When MgSO4 (#82) is calculated with r2SCAN meta-GGA, the formation energy from the elements is -2.06 eV per atom. In the lab, MgSO4 (orthorhombic) shows a formation enthalpy of -1284.9 kJ/mol (298 K). We ran HSE06 hybrid DFT on Rb2TeSe2 (#44) and found that its calculated minimum direct band gap is 1.22 eV, its calculated band-gap energy (incl. SOC) is 1.15 eV and its calculated lowest direct energy gap with spin–orbit effects is 1.20 eV. When TaVB4 (Immm) is calculated with r2SCAN meta-GGA, the shortest B–B distance is 1.76 Å, the NN Ta–B separation is 2.37 Å and the NN V–B separation is 2.37 Å. We ran PET-OMat-S (machine-learned potential) on Rb2SnCl2I4 (#12) and found that its softest optical mode frequency at q = 0 (negative if unstable) is 10.89 1/cm. We ran r2SCAN meta-GGA on K6InF12 (R-3) and found that its magnetic moment per atom is 0.16 Bohr magnetons per atom. When Nb3Ir on Si(001) is calculated with r2SCAN meta-GGA, the interfacial energy σ is 0.09 J m-2. We ran r2SCAN meta-GGA on BaCaTe2 (P4/mmm) and found that its softest optical mode frequency at q = 0 (negative if unstable) is 44.11 1/cm. We ran DFT (PBEsol) on NbV3C4 (#25) and found that its softest optical mode frequency at q = 0 (negative if unstable) is 115.2 1/cm.